Calculated properties

* AgCuNi2C8N8 in Amm2: r2SCAN+rVV10 (remark: doubtful: the cell and its end members may not have kept one structure) excess enthalpy over a mechanical mixture of Cmcm NiCuC4N4 and Cmcm NiAgC4N4 11.54 meV/atom